Formula; Space group; System; Functional; Remark; Result
SbOF3; P-1; -; r2SCAN+rVV10; without LO-TO splitting; top optical phonon 872 cm⁻¹
cubic LiCu₃ZrS₄; P4̄3m, No. 215; -; r2SCAN shifted to the HSE06 gap; -; "refractive index at long wavelengths 2.41; electronic permittivity 5.82; refractive index at 589 nm 2.56; Abbe number 12; onset of direct absorption at 1 per μm 3.25 eV; computed onset above band gap 0.17 eV"
hexagonal CaPdO₃; P6₃22, No. 182; -; DFT-HSE06; -; volume 13.6 Å³ per atom
trigonal Mg₂VO₃; P3̄m1, No. 164; calculated at 300 K; r2SCAN+U; -; "frequency below which heat is carried (50%) 179 cm-1; frequency below which heat is carried (90%) 344 cm-1"
(100) double perovskite barium nickel tungstate surface; -; outermost layer half a layer of Ba, subsurface O; r2SCAN+U; -; surface energy 1.24 J/m²
monoclinic RbLaTe₂O₈; C2/c, No. 15; -; DFT-r2SCAN; -; "electron mass (at 10° from the normal to the ab plane) 0.51 m_e; electron mass (along b) 0.77 m_e; electron mass (at 10° from a) 0.80 m_e"
monoclinic Ti₂Pd₃; C2/m, No. 12; -; DFT-r2SCAN; -; energy of formation -0.58 eV per atom
trigonal PbTiTeO₆; P3̄1c, No. 163; -; DFT-r2SCAN; -; mean electron mass 0.74 electron masses
rhombohedral LiGePSe; R3m, No. 160; -; PET-OMat-S (machine-learned potential); -; lowest optical phonon at the zone centre (negative if imaginary) 59.27 cm⁻¹
C13H10N2O3; P-1; -; r2SCAN+rVV10; -; "hole mass (at 10° from a) 4.6 m_e; hole mass (at 10° from [1−11]) 30 m_e; hole mass (at 20° from the normal to the ac plane) 35 m_e"
amorphous Ti51Nb32Ta17 oxide; -; -; r2SCAN+rVV10; "a learned potential made the glass; this method failed its lab check; its conductivities tend to be low"; Allen-Feldman thermal conductivity (600 K) 1.10 W/(m K)
R-3c Al2O3(0001) on Fm-3m Ir(111); -; -; r2SCAN+rVV10; "an idealized interface; this method failed its lab check"; "inverse interface capacitance with relaxed ions -3.0 m²/F; added equivalent oxide thickness with relaxed ions -1.0 Å"